Task: estimate the DFT (r2SCAN) result for LaCuSi3 [Cmmm].
Answer: volume-specific absorption cross-section σ_abs/V of a small sphere in H₂O (400–700 nm) 15 μm²/μm³ and volume-specific absorption cross-section σ_abs/V of a small sphere in H₂O (700–1350 nm) 4.9 μm²/μm³

Q: What does DFT (r2SCAN) give for PrPtSn [P-62m]?
A: The volume-specific absorption cross-section σ_abs/V of a small sphere in H₂O (400–700 nm) is 11 μm²/μm³ and the volume-specific absorption cross-section σ_abs/V of a small sphere in H₂O (700–1350 nm) is 3.3 μm²/μm³.